Simulation summary

compound; symmetry; case; theory; result
orthorhombic ZnGeN2; Pna21; Zn vacancy, in equilibrium with the phases into which the crystal would decompose; r2SCAN with HSE06 band edges; "ΔEf(q = +2) with the Fermi energy at the VBM 4.38 eV; ΔEf(q = -1) with the Fermi energy at the VBM 6.52 eV; ΔEf(q = -2) with the Fermi energy at the VBM 7.98 eV"
monoclinic C6H5O3N; P2_1, No. 4; -; r2SCAN+rVV10; E_f -0.4 eV atom⁻¹